DFT results

NiRh2 (I4/mmm), fixed IrRh2 cell / HSE06 / net moment: 1.2 μB per atom